Calculated properties

- BaSrSn2Se4 (space group P2/m), selenium-site vacancy, site 2n at 0.26 0.5 0.26, in the growth that favours it most: r2SCAN+rVV10 with HSE06 band edges (remark: further charges may be stable; By its imaginary polar vibration the perfect crystal would distort at 0 K, and these numbers are for the undistorted form) defect formation energy E^f for a mid-gap Fermi level 1.82 eV
- 6H hexagonal perovskite RbMgCl3: r2SCAN+rVV10 vibrational free energy at 50 K 27 meV/atom, vibrational free energy at 100 K 22 meV/atom, vibrational free energy at 200 K -2 meV/atom, vibrational free energy at 298 K -36 meV/atom, vibrational free energy at 600 K -184 meV/atom, vibrational free energy at 1000 K -441 meV/atom
- Mg3HgS2Se2 (space group R3m), on the lattice of Cd3HgS2Se2: DFT-r2SCAN (remark: without LO-TO splitting) highest-frequency Γ mode without LO–TO splitting 339 cm^-1
- Ra2EuTeO6 (space group Fm-3m): DFT-HSE06 theoretical energy band gap 0.85 eV
- Mg8ZnIn2 (space group Immm): DFT-r2SCAN bulk elastic modulus 44 GPa
- Ra2YIrO6 (space group Fm-3m): DFT-r2SCAN σ_abs/V for a small spherical nanoparticle in water at λ = 400–700 nm 10 μm²/μm³, σ_abs/V for a small spherical nanoparticle in water at λ = 700–1350 nm 0.71 μm²/μm³
- Na4TiO4 (space group P-1): DFT-r2SCAN vibrational free energy at 50 K 57 meV/atom, vibrational free energy at 100 K 55 meV/atom, vibrational free energy at 200 K 45 meV/atom, vibrational free energy at 298 K 26 meV/atom, vibrational free energy at 600 K -70 meV/atom, vibrational free energy at 1000 K -254 meV/atom
- Ru2Co8In5Ga (space group I4/mmm): SevenNet-0 (machine-learned potential) atomic volume 14.4 Å3/atom